Calculated properties

Formula	Symmetry	Case	Method	Remark	Result
Cd4TeS3	#160	holes in the valence band	HSE06+SOC	-	absolute Seebeck coefficient S(T = 600 K) at doping level N = 1e+18 cm⁻³ 280 μV K⁻¹; absolute Seebeck coefficient S(T = 600 K) at doping level N = 1e+19 cm⁻³ 271 μV K⁻¹; absolute Seebeck coefficient S(T = 600 K) at doping level N = 1e+20 cm⁻³ 90 μV K⁻¹
cubic rubidium cadmium fluoride	-	holes in the valence band	r2SCAN+SOC	-	absolute Seebeck coefficient S(T = 600 K) at doping level N = 1e+18 cm⁻³ 755 μV K⁻¹; absolute Seebeck coefficient S(T = 600 K) at doping level N = 1e+19 cm⁻³ 557 μV K⁻¹; absolute Seebeck coefficient S(T = 600 K) at doping level N = 1e+20 cm⁻³ 358 μV K⁻¹; absolute Seebeck coefficient S(T = 600 K) at doping level N = 1e+21 cm⁻³ 160 μV K⁻¹
Sr2MgAsP	Cmc21	electrons	HSE06+SOC	-	absolute Seebeck coefficient S(T = 600 K) at doping level N = 1e+18 cm⁻³ -504 μV K⁻¹; absolute Seebeck coefficient S(T = 600 K) at doping level N = 1e+19 cm⁻³ -310 μV K⁻¹; absolute Seebeck coefficient S(T = 600 K) at doping level N = 1e+20 cm⁻³ -143 μV K⁻¹; absolute Seebeck coefficient S(T = 600 K) at doping level N = 1e+21 cm⁻³ -63 μV K⁻¹
SrAg2F8	#97	holes in the valence band	r2SCAN+SOC	-	absolute Seebeck coefficient S(T = 600 K) at doping level N = 1e+18 cm⁻³ 812 μV K⁻¹; absolute Seebeck coefficient S(T = 600 K) at doping level N = 1e+19 cm⁻³ 614 μV K⁻¹; absolute Seebeck coefficient S(T = 600 K) at doping level N = 1e+20 cm⁻³ 417 μV K⁻¹; absolute Seebeck coefficient S(T = 600 K) at doping level N = 1e+21 cm⁻³ 230 μV K⁻¹
La2Mo2O9	P1	electrons	r2SCAN+SOC	The electrons are so heavy that they may hop rather than move in bands, which the calculation assumes	absolute Seebeck coefficient S(T = 600 K) at doping level N = 1e+18 cm⁻³ -740 μV K⁻¹; absolute Seebeck coefficient S(T = 600 K) at doping level N = 1e+19 cm⁻³ -541 μV K⁻¹; absolute Seebeck coefficient S(T = 600 K) at doping level N = 1e+20 cm⁻³ -342 μV K⁻¹; absolute Seebeck coefficient S(T = 600 K) at doping level N = 1e+21 cm⁻³ -138 μV K⁻¹
Ag2TiTeO6	#146	conduction-band electrons	HSE06+SOC	-	absolute Seebeck coefficient S(T = 600 K) at doping level N = 1e+18 cm⁻³ -509 μV K⁻¹; absolute Seebeck coefficient S(T = 600 K) at doping level N = 1e+19 cm⁻³ -314 μV K⁻¹; absolute Seebeck coefficient S(T = 600 K) at doping level N = 1e+20 cm⁻³ -146 μV K⁻¹; absolute Seebeck coefficient S(T = 600 K) at doping level N = 1e+21 cm⁻³ -44 μV K⁻¹
Zn2Sn3O8	#12	conduction-band electrons	HSE06+SOC	-	absolute Seebeck coefficient S(T = 600 K) at doping level N = 1e+18 cm⁻³ -411 μV K⁻¹; absolute Seebeck coefficient S(T = 600 K) at doping level N = 1e+19 cm⁻³ -220 μV K⁻¹; absolute Seebeck coefficient S(T = 600 K) at doping level N = 1e+20 cm⁻³ -74 μV K⁻¹
Sr2Bi2O7	#74	conduction-band electrons	HSE06+SOC	-	absolute Seebeck coefficient S(T = 600 K) at doping level N = 1e+18 cm⁻³ -433 μV K⁻¹; absolute Seebeck coefficient S(T = 600 K) at doping level N = 1e+19 cm⁻³ -241 μV K⁻¹; absolute Seebeck coefficient S(T = 600 K) at doping level N = 1e+20 cm⁻³ -86 μV K⁻¹
SrMgGe	#62	holes in the valence band	HSE06+SOC	-	absolute Seebeck coefficient S(T = 600 K) at doping level N = 1e+18 cm⁻³ 52 μV K⁻¹; absolute Seebeck coefficient S(T = 600 K) at doping level N = 1e+19 cm⁻³ 321 μV K⁻¹; absolute Seebeck coefficient S(T = 600 K) at doping level N = 1e+20 cm⁻³ 171 μV K⁻¹; absolute Seebeck coefficient S(T = 600 K) at doping level N = 1e+21 cm⁻³ 66 μV K⁻¹
La3Zn2Sb3O14	#166	holes in the valence band	r2SCAN+SOC	-	absolute Seebeck coefficient S(T = 600 K) at doping level N = 1e+18 cm⁻³ 735 μV K⁻¹; absolute Seebeck coefficient S(T = 600 K) at doping level N = 1e+19 cm⁻³ 537 μV K⁻¹; absolute Seebeck coefficient S(T = 600 K) at doping level N = 1e+20 cm⁻³ 340 μV K⁻¹; absolute Seebeck coefficient S(T = 600 K) at doping level N = 1e+21 cm⁻³ 153 μV K⁻¹
Ba5Cd2Sb4O2	C2/m	holes	HSE06+SOC	-	absolute Seebeck coefficient S(T = 600 K) at doping level N = 1e+18 cm⁻³ 58 μV K⁻¹; absolute Seebeck coefficient S(T = 600 K) at doping level N = 1e+19 cm⁻³ 319 μV K⁻¹; absolute Seebeck coefficient S(T = 600 K) at doping level N = 1e+20 cm⁻³ 162 μV K⁻¹; absolute Seebeck coefficient S(T = 600 K) at doping level N = 1e+21 cm⁻³ 52 μV K⁻¹
AgMg2InSe4	#121	holes in the valence band	HSE06+SOC	-	absolute Seebeck coefficient S(T = 600 K) at doping level N = 1e+18 cm⁻³ 682 μV K⁻¹; absolute Seebeck coefficient S(T = 600 K) at doping level N = 1e+19 cm⁻³ 484 μV K⁻¹; absolute Seebeck coefficient S(T = 600 K) at doping level N = 1e+20 cm⁻³ 292 μV K⁻¹; absolute Seebeck coefficient S(T = 600 K) at doping level N = 1e+21 cm⁻³ 135 μV K⁻¹
LaF3	P-3c1	electrons	r2SCAN+SOC	The electrons are so heavy that they may hop rather than move in bands, which the calculation assumes	absolute Seebeck coefficient S(T = 600 K) at doping level N = 1e+18 cm⁻³ -896 μV K⁻¹; absolute Seebeck coefficient S(T = 600 K) at doping level N = 1e+19 cm⁻³ -697 μV K⁻¹; absolute Seebeck coefficient S(T = 600 K) at doping level N = 1e+20 cm⁻³ -499 μV K⁻¹; absolute Seebeck coefficient S(T = 600 K) at doping level N = 1e+21 cm⁻³ -300 μV K⁻¹
SrPtO3	Cmcm	electrons	HSE06+SOC	-	absolute Seebeck coefficient S(T = 600 K) at doping level N = 1e+18 cm⁻³ -800 μV K⁻¹; absolute Seebeck coefficient S(T = 600 K) at doping level N = 1e+19 cm⁻³ -602 μV K⁻¹; absolute Seebeck coefficient S(T = 600 K) at doping level N = 1e+20 cm⁻³ -404 μV K⁻¹; absolute Seebeck coefficient S(T = 600 K) at doping level N = 1e+21 cm⁻³ -214 μV K⁻¹
rock-salt praseodymium phosphide	-	holes in the valence band	r2SCAN+SOC	The undoped crystal's own electrons and holes change the coefficient by 10 μV/K or more up to 10²⁰ per cm³ at 300 K, up to 10²¹ at 600 K and up to 10²¹ at 900 K, and the second set's often at heavier doping and lower temperature too. Those values, of which some even have their sign reversed, hang on the overlap, and on giving electrons and holes the same relaxation time. r2SCAN can close a real gap. In the DFT code and without spin-orbit coupling, HSE06 gives these bands no gap	absolute Seebeck coefficient S(T = 600 K) at doping level N = 1e+18 cm⁻³ -8 μV K⁻¹; absolute Seebeck coefficient S(T = 600 K) at doping level N = 1e+19 cm⁻³ -7 μV K⁻¹; absolute Seebeck coefficient S(T = 600 K) at doping level N = 1e+20 cm⁻³ -1 μV K⁻¹; absolute Seebeck coefficient S(T = 600 K) at doping level N = 1e+21 cm⁻³ 50 μV K⁻¹
BaMgAsF	P4/nmm	electrons	HSE06+SOC	-	absolute Seebeck coefficient S(T = 600 K) at doping level N = 1e+18 cm⁻³ -493 μV K⁻¹; absolute Seebeck coefficient S(T = 600 K) at doping level N = 1e+19 cm⁻³ -298 μV K⁻¹; absolute Seebeck coefficient S(T = 600 K) at doping level N = 1e+20 cm⁻³ -129 μV K⁻¹
AgHgPS4	#7	holes in the valence band	r2SCAN+SOC	-	absolute Seebeck coefficient S(T = 600 K) at doping level N = 1e+18 cm⁻³ 626 μV K⁻¹; absolute Seebeck coefficient S(T = 600 K) at doping level N = 1e+19 cm⁻³ 429 μV K⁻¹; absolute Seebeck coefficient S(T = 600 K) at doping level N = 1e+20 cm⁻³ 242 μV K⁻¹; absolute Seebeck coefficient S(T = 600 K) at doping level N = 1e+21 cm⁻³ 100 μV K⁻¹
Ge3As2Se6	#166	conduction-band electrons	HSE06+SOC	-	absolute Seebeck coefficient S(T = 600 K) at doping level N = 1e+18 cm⁻³ -310 μV K⁻¹; absolute Seebeck coefficient S(T = 600 K) at doping level N = 1e+19 cm⁻³ -372 μV K⁻¹; absolute Seebeck coefficient S(T = 600 K) at doping level N = 1e+20 cm⁻³ -183 μV K⁻¹
BiCuMo2O8	#1	conduction-band electrons	r2SCAN+SOC	The undoped crystal's own electrons and holes change the coefficient by 10 μV/K or more up to 10¹⁸ per cm³ at 600 K and up to 10¹⁹ at 900 K, and the second set's often at heavier doping and lower temperature too. Those values hang on the gap, and on giving electrons and holes the same relaxation time. r2SCAN usually makes a gap too narrow. HSE06 gives these bands a gap of 1.65 eV	absolute Seebeck coefficient S(T = 600 K) at doping level N = 1e+18 cm⁻³ -738 μV K⁻¹; absolute Seebeck coefficient S(T = 600 K) at doping level N = 1e+19 cm⁻³ -557 μV K⁻¹; absolute Seebeck coefficient S(T = 600 K) at doping level N = 1e+20 cm⁻³ -360 μV K⁻¹; absolute Seebeck coefficient S(T = 600 K) at doping level N = 1e+21 cm⁻³ -173 μV K⁻¹
PrCoAl4	#51	holes in the valence band	HSE06	-	absolute Seebeck coefficient S(T = 600 K) at doping level N = 1e+18 cm⁻³ -15 μV K⁻¹; absolute Seebeck coefficient S(T = 600 K) at doping level N = 1e+19 cm⁻³ -14 μV K⁻¹; absolute Seebeck coefficient S(T = 600 K) at doping level N = 1e+20 cm⁻³ -11 μV K⁻¹; absolute Seebeck coefficient S(T = 600 K) at doping level N = 1e+21 cm⁻³ 25 μV K⁻¹
InMo3Se3	#176	holes in the valence band	HSE06+SOC	-	absolute Seebeck coefficient S(T = 600 K) at doping level N = 1e+18 cm⁻³ 2 μV K⁻¹; absolute Seebeck coefficient S(T = 600 K) at doping level N = 1e+19 cm⁻³ 3 μV K⁻¹; absolute Seebeck coefficient S(T = 600 K) at doping level N = 1e+20 cm⁻³ 2 μV K⁻¹
AgInGeSe4	I-4	electrons	HSE06+SOC	-	absolute Seebeck coefficient S(T = 600 K) at doping level N = 1e+18 cm⁻³ -351 μV K⁻¹; absolute Seebeck coefficient S(T = 600 K) at doping level N = 1e+19 cm⁻³ -169 μV K⁻¹; absolute Seebeck coefficient S(T = 600 K) at doping level N = 1e+20 cm⁻³ -54 μV K⁻¹
indium tellurate	#150	conduction-band electrons	HSE06+SOC	-	absolute Seebeck coefficient S(T = 600 K) at doping level N = 1e+18 cm⁻³ -406 μV K⁻¹; absolute Seebeck coefficient S(T = 600 K) at doping level N = 1e+19 cm⁻³ -216 μV K⁻¹; absolute Seebeck coefficient S(T = 600 K) at doping level N = 1e+20 cm⁻³ -70 μV K⁻¹
RhSbS4	C2/m	electrons	HSE06+SOC	-	absolute Seebeck coefficient S(T = 600 K) at doping level N = 1e+18 cm⁻³ -708 μV K⁻¹; absolute Seebeck coefficient S(T = 600 K) at doping level N = 1e+19 cm⁻³ -509 μV K⁻¹; absolute Seebeck coefficient S(T = 600 K) at doping level N = 1e+20 cm⁻³ -312 μV K⁻¹; absolute Seebeck coefficient S(T = 600 K) at doping level N = 1e+21 cm⁻³ -120 μV K⁻¹